Formula & Space group & Method & Reuss bulk modulus at 300 K by PBEsol [GPa] \\
\hline
monoclinic ThYB5 & P2_1/c & PBEsol, Reuss's bound at 300 K & 137.2 \\